Computed values

Within RPBE, the (100) surface plane of TmNi4In (#216) is found to have an adsorption energy of intact CO (RPBE) of -1.64 eV.